Within PBEsol+DMFT, LaFe2AlO6 (#44) is found to have a largest paramagnetic-state d-shell local moment at long times of 4.665 Bohr magnetons and a largest instantaneous d-electron local moment of 4.695 Bohr magnetons.
Mn2FePtPd2 (#99) was studied in PBEsol+DMFT (remark: not the ground state), where its largest paramagnetic-state d-shell local moment at long times equals 4.022 Bohr magnetons and its largest instantaneous d-electron local moment equals 4.105 Bohr magnetons.
Fe25Ir2 (#139) (middle pair) was studied in PBEsol+DMFT, where its largest paramagnetic-state d-shell local moment at long times equals 0.666 Bohr magnetons and its largest instantaneous d-electron local moment equals 1.956 Bohr magnetons.
Within PBEsol+DMFT, Hf2Pt2Co2ZnGa (P-4m2) (+2.25% uniaxial strain along [110], other dimensions held) is found to have a largest paramagnetic-state d-shell local moment at long times of 0.945 Bohr magnetons, a largest instantaneous d-electron local moment of 1.578 Bohr magnetons and an effective mass enhancement of 2.932.
Within PBEsol+DMFT, RuFe8 (I4/mmm) is found to have a largest paramagnetic-state d-shell local moment at long times of 0.775 Bohr magnetons, a largest instantaneous d-electron local moment of 1.990 Bohr magnetons and an effective mass enhancement of 2.018.
Co2PtNiSi4 (#38) was studied in PBEsol+DMFT, where its largest paramagnetic-state d-shell local moment at long times equals 0.274 Bohr magnetons, its largest instantaneous d-electron local moment equals 1.352 Bohr magnetons and its effective mass enhancement equals 1.478.
Within PBEsol+DMFT, 1T-PdS2 is found to have a largest paramagnetic-state d-shell local moment at long times of 0.041 Bohr magnetons, a largest instantaneous d-electron local moment of 1.013 Bohr magnetons and an effective mass enhancement of 1.039.
Within PBEsol+DMFT, CrFe5Zn2 (I4/mmm) is found to have a largest paramagnetic-state d-shell local moment at long times of 1.028 Bohr magnetons, a largest instantaneous d-electron local moment of 2.024 Bohr magnetons and an effective mass enhancement of 2.386.
ZrFe4Co (#160) was studied in PBEsol+DMFT, where its largest paramagnetic-state d-shell local moment at long times equals 2.570 Bohr magnetons and its largest instantaneous d-electron local moment equals 2.791 Bohr magnetons.
Within PBEsol+DMFT, Ti3Si (#221) is found to have a largest paramagnetic-state d-shell local moment at long times of 0.247 Bohr magnetons, a largest instantaneous d-electron local moment of 1.657 Bohr magnetons and an effective mass enhancement of 1.245.
ilmenite-type LiNbO3 was studied in PBEsol+DMFT, where its largest paramagnetic-state d-shell local moment at long times equals 0.042 Bohr magnetons and its largest instantaneous d-electron local moment equals 1.367 Bohr magnetons.
GdMnRuGe2 (#119) was studied in PBEsol+DMFT, where its largest paramagnetic-state d-shell local moment at long times equals 2.766 Bohr magnetons and its largest instantaneous d-electron local moment equals 3.105 Bohr magnetons.